Simulation summary

compound & symmetry & system & theory & remark & Hill-averaged Poisson ratio & polycrystalline P-wave velocity [km/s] & polycrystalline transverse sound velocity [km/s] & Debye characteristic temperature from elastic data [K] \\
\hline
Pt$_{2}$IrZn & Cmmm, no. 65 & - & PBEsol & - & 0.313 & 4.743 & 2.474 & 339.5 \\
TiZnCd2 & P4/mmm & on the lattice of TiZnIn2 & HSE03 & doubtful & 0.278 & 4.095 & 2.269 & 283.5 \\
InWN$_{3}$ & P2$_{1}$/m, no. 11 & - & r²SCAN & - & 0.339 & 4.191 & 2.071 & 279.1 \\
NbAlCo4 & F-43m & - & PBEsol & - & 0.316 & 6.712 & 3.482 & 510.1 \\
Hf$_{3}$TaC$_{4}$ & Pm$\bar{3}$m, no. 221 & - & PBEsol & - & 0.201 & 6.421 & 3.927 & 566.2 \\
KBaTa2O6 & Fm-3m & - & PBEsol & - & 0.259 & 6.632 & 3.782 & 531.1 \\
Ca$_{2}$AlNbO$_{6}$ & Fm$\bar{3}$m, no. 225 & - & BEEF-vdW & - & 0.250 & 8.516 & 4.915 & 716.7 \\